Calculated properties

* Ag3La2PdSn4 (P-4m2): r2SCAN La 5d partial density of states at the Fermi level per eV per La atom 0.70, La 4f partial density of states at the Fermi level per eV per La atom 0.11, Pd 4d partial density of states at the Fermi level per eV per Pd atom 0.30, Ag 4d partial density of states at the Fermi level per eV per Ag atom 0.072, Sn 5s partial density of states at the Fermi level per eV per Sn atom 0.060, Sn 5p partial density of states at the Fermi level per eV per Sn atom 0.41